DFT results

Within r²SCAN+rVV10 shifted to the HSE06 gap, TaRhS4 (space group Pmn21, no. 31) is found to have an a-axis refractive index at 589 nm of 3.18, a RI at 589 nm (along b) of 4.05 and a nc(589 nm) of 3.23.
Within r²SCAN+rVV10, Rb3Ca2NpS6 (space group C2/m) is found to have a hole effective mass along [001] of 3.5 mₑ, a hole effective mass perpendicular to the bc plane of 6.9 mₑ and a b-axis hole mass mh,b of 19 mₑ.
Within r2SCAN, La4RuAu3 (space group Pm, no. 6) is found to have a DOS at the Fermi level (SOC included) of 0.72 per eV per atom.
MnRhPtSn (space group F-43m) was studied in rSCAN, where its average DOS within approximately ±0.2 eV of the Fermi level equals 0.695 states/eV per atom, its ⟨vF⟩ equals 4.759 10⁵ m/s, its spin polarization near the Fermi level equals -36.96 % and its largest on-site spin moment equals 4.067 μB.
Within r²SCAN+rVV10, TaWSe3Te (space group P3m1, no. 156) (ε_biax = +3% in the (0001) plane) is found to have a lowest optical phonon frequency at Γ (imaginary shown as negative) of 18.53 1/cm.
Within PBEsol, a Re_Mn center in TiNbMnRu (space group P4mm, no. 99) (site fraction 1/8) is found to have a substitution energy E_sub of -0.11 eV.
ZrNbN2 (space group P-6) was studied in PET-MAD-S 1.6 (machine-learned potential), where its arithmetic mean of the Voigt and Reuss shear moduli equals 150.2 GPa, its Young's modulus E in the Hill approximation equals 374.8 GPa, its elastic tensor component C11 equals 428.0 GPa, its elastic tensor component C12 equals 178.9 GPa, its elastic tensor component C13 equals 121.3 GPa and its elastic tensor component C33 equals 527.9 GPa.
Within r2SCAN, Zr3FeAu (space group Fmmm, no. 69) is found to have a mean atoms-in-molecules (AIM) charge on Zr of 1.17 e, a mean atoms-in-molecules (AIM) charge on Fe of -1.94 e and a mean atoms-in-molecules (AIM) charge on Au of -1.55 e.
Sr2NpHfO6 (space group C2/m, no. 12) was studied in r²SCAN+U, where its E_hull equals 30 meV atom⁻¹ and its mass per unit volume equals 7.67 g cm⁻³.
BaSrMgAsP (space group Cmc21) was studied in HSE06 + spin-orbit coupling, where its 900 K conductivity-to-relaxation-time ratio (undoped) equals 0.00052 ×10¹⁸ per Ω m s.
Within MS2, Ag7Cu (space group P4/mmm, no. 123) is found to have an average DOS within approximately ±0.2 eV of the Fermi level of 0.277 states/eV per atom.
K3PrTb2O6 (space group C2/m) was studied in r2SCAN, where its hole effective mass at 3° from the a axis equals 2.2 mₑ, its b-axis hole mass mh,b equals 2.5 mₑ and its hole effective mass at 3° from the normal to the ab plane equals 8.5 mₑ.
Within r2SCAN, Pd2InSn (space group Pmmn) is found to have a Pd 4d orbital occupancy per atom of 9.3, an EF-referenced center of mass of the occupied Pd 4d partial DOS of -3.39 eV, an In 5s orbital occupancy per atom of 1.3, an EF-referenced center of mass of the occupied In 5s partial DOS of -5.38 eV, an In 5p orbital occupancy per atom of 1.8 and an EF-referenced center of mass of the occupied In 5p partial DOS of -3.05 eV.
YNiF6 (space group P-1, no. 2) was studied in r²SCAN+U, where its me* at 7° from [1−11] equals 2.4 mₑ, its me* at 15° from [11−1] equals 5.0 mₑ and its me* at 10° from [1−1−1] equals 12 mₑ.
Rb3HgGe2Br9 (space group P-3m1, no. 164) was studied in r²SCAN+rVV10, where its density-of-states mass of conduction electrons equals 0.26 mₑ, its NC (300 K) equals 3.3e+18 per cm³, its energy separation between the two lowest conduction bands equals 2.24 eV, its hole mass equals 0.36 mₑ, its hole DOS effective mass equals 1.7 mₑ and its effective density of states in the valence band at 300 K equals 5.4e+19 per cm³.
Within HSE06, TiOBrF (space group Cmcm, no. 63) is found to have a computed Eg of 2.30 eV.
Within r2SCAN, CaGe(SO4)3 (space group R3c, no. 161) is found to have a volume of 13.4 Å3/atom.
Within r2SCAN, Na2PdO3 (space group C2/m) is found to have an a-axis hole mass mh,a of 1.8 mₑ, a b-axis hole mass mh,b of 1.8 mₑ and a hole effective mass perpendicular to the ab plane of 7.4 mₑ.
Within HSE06, cubic perovskite potassium magnesium hydride is found to have an electronic contribution to the dielectric constant of 3.32, a real part of the refractive index of 1.82, a Δn of 0.000, a sub-bandgap reflectance of 0.085 and an electronic part of the polarisability (αel) of 6.62 Å³ per formula unit.
SrAu3In3 (space group Pmmn, no. 59) was studied in r2SCAN, where its ⟨V_Bader⟩(Sr) equals 19.9 Å3, its ⟨V_Bader⟩(Au) equals 26.9 Å3 and its ⟨V_Bader⟩(In) equals 21.2 Å3.
Ti5Co4Al (space group P4/mmm, no. 123) was studied in r2SCAN, where its magnetization M equals 0.47 μB per atom.
Be3Mn4Si3O12Te (space group P-43n) was studied in r²SCAN+U, where its (Vxx − Vyy)/Vzz at the Si site equals 0.00, its principal component of the electric field gradient at the oxygen site equals -4.77 ×10²¹ V/m², its (Vxx − Vyy)/Vzz at the O site equals 0.96, its modulus of the oxygen nuclear quadrupole coupling e²Qq/h equals 2.95 MHz, its highest O NQR frequency equals 0.786 MHz and its principal component of the electric field gradient at the tellurium site equals 0.017 ×10²¹ V/m².
Hf2TiRh4As4 (space group Pm, no. 6) was studied in r2SCAN, where its principal component of the electric field gradient at the titanium site equals -2.50 ×10²¹ V/m², its (Vxx − Vyy)/Vzz at the Ti site equals 0.40, its modulus of the titanium nuclear quadrupole coupling e²Qq/h equals 14.9 MHz and its highest Ti NQR frequency equals 3.15 MHz.
Within HSE06 with r²SCAN's spin-orbit shift, monolayer YOI stacked on monolayer HfS3 is found to have a computed bandgap of HfS3 of 1.94 eV and a computed bandgap of YOI of 4.44 eV.
A Mg_Sr center in SrMg2S3 (space group P-3m1, no. 164) (at the allowed chemical potentials that minimize its formation energy) was studied in r²SCAN with HSE06 band edges, where its ΔEf(q = +2) with the Fermi energy at the VBM equals -0.57 eV, its ΔEf(q = +1) with the Fermi energy at the VBM equals -0.32 eV and its ΔEf(q = 0) with the Fermi energy at the VBM equals -0.01 eV.
SnTeS4 (space group P2/m, no. 10) was studied in r²SCAN+rVV10, where its 44 component of the elastic stiffness tensor in Voigt notation equals 8.9 GPa, its 55 component of the elastic stiffness tensor in Voigt notation equals 9.4 GPa, its 66 component of the elastic stiffness tensor in Voigt notation equals 34.6 GPa, its 15 component of the elastic stiffness tensor in Voigt notation equals 4.7 GPa, its 25 component of the elastic stiffness tensor in Voigt notation equals -3.9 GPa and its 35 component of the elastic stiffness tensor in Voigt notation equals 0.2 GPa.
Ti6HfNb2In3 (space group Cmmm, no. 65) (ε_biax = +2.4% in the (001) plane) was studied in PBEsol, where its volume equals 18.5 Å3/atom.
Zr5Zn2C3 (space group R-3m, no. 166) was studied in PET-MAD-S 1.6 (machine-learned potential) (remark: without LO-TO splitting), where its highest-frequency Γ mode without LO–TO splitting equals 552 1/cm.
Within r2SCAN, La2YPd4Ge3 (space group P-4m2) is found to have a modulus of elasticity in tension of 58.2 GPa, a ν of 0.40, a mass per unit volume of 8.03 g cm⁻³, a bulk modulus under hydrostatic loading of 98.5 GPa, a speed of longitudinal sound waves of 3.97 km s⁻¹ and a transverse sound velocity of 1.61 km s⁻¹.
Within r2SCAN, Sc3Pt2Si4 (space group C2/m, no. 12) is found to have an electronic DOS at the Fermi energy of 0.38 per eV per atom.
Within r2SCAN, Zr3NiC (space group Cmcm, no. 63) is found to have a mean atoms-in-molecules (AIM) charge on Zr of 1.38 e, a mean atoms-in-molecules (AIM) charge on Ni of -1.95 e and a mean atoms-in-molecules (AIM) charge on C of -2.21 e.
Within HSE06, Li2BaMg2Ga2 (space group R-3m, no. 166) is found to have an E_form of -0.25 eV per atom.